{"formula": "BeBr2·H2O", "sg": "Cmc2_1, No. 36", "xc": "r2SCAN+rVV10", "mh* along b [m_0]": 1.1, "a-axis hole effective mass [m_0]": 1.6, "hole effective mass along c [m_0]": 2.3}
{"formula": "C16H16Cl2N4", "sg": "P-1, No. 2", "xc": "r2SCAN+rVV10 shifted to the HSE06 gap", "photon energy at which the direct absorption coefficient reaches 1 μm⁻¹ [eV]": 3.68, "calculated absorption onset relative to the band gap [eV]": 0.00, "photon energy at which the direct absorption coefficient reaches 10 μm⁻¹ [eV]": 3.72, "optical absorption coefficient for vertical transitions at a wavelength of 589 nm [per μm]": 0.00, "maximum theoretical PV efficiency for a 0.5-micrometer-thick absorber (direct absorption only) [%]": 0.6}
{"formula": "SrPd5As3", "sg": "Cmcm, No. 63", "xc": "DFT (r2SCAN)", "volume-specific absorption cross-section σ_abs/V of a small sphere in H₂O (400–700 nm) [μm²/μm³]": 23, "volume-specific absorption cross-section σ_abs/V of a small sphere in H₂O (700–1350 nm) [μm²/μm³]": 5.8}
{"formula": "MgZnSn2P4O16", "sg": "C2/m", "xc": "MS1", "calculated energy gap [eV]": 3.47}
{"formula": "BaMgCoF7", "sg": "P21/c", "xc": "r2SCAN+U", "formation energy per atom [eV/atom]": -3.31}
{"formula": "Ti4GaSi7", "sg": "I-4m2, No. 119", "xc": "DFT (r2SCAN)", "DOS(EF) [per eV per atom]": 0.26}
{"formula": "HgZnS2", "sg": "Pmn2_1, No. 31", "xc": "DFT (r2SCAN)", "volume [Å^3/atom]": 22.5}
{"formula": "In5AlP5Sb", "sg": "P3m1", "xc": "DFT (r2SCAN)", "volume [Å^3/atom]": 26.2}
{"formula": "C3H12BiCl3N6S3", "sg": "Cc, No. 9", "xc": "r2SCAN shifted to the HSE06 gap with spin–orbit coupling", "photon energy at which the direct absorption coefficient reaches 1 μm⁻¹ [eV]": 3.28, "calculated absorption onset relative to the band gap [eV]": 0.01, "photon energy at which the direct absorption coefficient reaches 10 μm⁻¹ [eV]": 3.30, "optical absorption coefficient for vertical transitions at a wavelength of 589 nm [per μm]": 0.00, "maximum theoretical PV efficiency for a 0.5-micrometer-thick absorber (direct absorption only) [%]": 2.4}
{"formula": "CaGe(BO3)2", "sg": "R-3, No. 148", "xc": "DFT (r2SCAN)", "elastic constant C15 [GPa]": -22.2}
{"formula": "NiFeCr4S8", "sg": "F-43m, No. 216", "xc": "DFT (r2SCAN)", "Ni 3d partial density of states at the Fermi level per eV per Ni atom": 0.36, "Fe 3d partial density of states at the Fermi level per eV per Fe atom": 0.21, "Cr 3d partial density of states at the Fermi level per eV per Cr atom": 0.043, "S 3p partial density of states at the Fermi level per eV per S atom": 0.021}
{"formula": "amorphous Al2SiO5", "case": "Ge on Al's site, mean over sites", "xc": "hybrid DFT (HSE06)", "remark": "this method failed its lab check; a learned potential made the glass; HSE06 spreads holes too much in silica", "charge-state transition level (0/+1) referenced to the VBM [eV]": 3.72, "charge-state transition level (0/+1) under the CBM [eV]": 2.02, "charge-state transition level (-1/0) referenced to the VBM [eV]": 3.23, "charge-state transition level (-1/0) under the CBM [eV]": 2.51, "charge-state transition level (-1/+1) referenced to the VBM [eV]": 3.47, "charge-state transition level (-1/+1) under the CBM [eV]": 2.26}
{"formula": "CaLa2Zn", "sg": "P4/mmm", "case": "-1.6% biaxial strain in the (100) plane", "xc": "DFT (r2SCAN)", "length of lattice vector c [Å]": 8.948, "ρ_calc [g/cm^3]": 4.769, "mean NN distance [Å]": 3.347, "d_min(Zn–first shell) [Å]": 3.194, "largest Zn–ligand distance in the first coordination shell [Å]": 3.194, "out-of-plane strain ε⊥ for the (100) orientation [%]": 1.359}
{"formula": "Ba3MnFe2O8", "sg": "P-3m1, No. 164", "xc": "r2SCAN+U", "principal component of the electric field gradient at the manganese site [×10²¹ V/m²]": -0.48, "Mn-site field-gradient asymmetry parameter": 0.00, "Mn NQCC (absolute value) [MHz]": 3.87, "highest nuclear quadrupole resonance frequency of manganese [MHz]": 1.16, "principal component of the electric field gradient at the iron site [×10²¹ V/m²]": -9.70, "Fe-site field-gradient asymmetry parameter": 0.00}
{"formula": "Te2Se", "sg": "P6_3mc, No. 186", "case": "p-type carriers", "xc": "r2SCAN with spin–orbit coupling", "remark": "The undoped crystal's own electrons and holes change the coefficient by 10 μV/K or more up to 10¹⁹ per cm³ at 600 K and up to 10²⁰ at 900 K, and the second set's often at heavier doping and lower temperature too. Those values, of which some even have their sign reversed, hang on the gap, and on giving electrons and holes the same relaxation time. r2SCAN usually makes a gap too narrow. HSE06 gives these bands a gap of 0.41 eV", "highest power factor normalised by the relaxation time at 300 K [×10¹⁰ W/(m K² s)]": 40, "highest power factor normalised by the relaxation time at 600 K [×10¹⁰ W/(m K² s)]": 73, "highest power factor normalised by the relaxation time at 900 K [×10¹⁰ W/(m K² s)]": 94}
{"formula": "monoclinic AgSCN", "xc": "r2SCAN shifted to the HSE06 gap", "principal index of refraction at λ = 589 nm with vibration direction 32° from c": 1.95, "n (E ∥ b, λ = 589 nm)": 2.26, "refractive index at 589 nm in a direction 37° from the a axis": 2.42}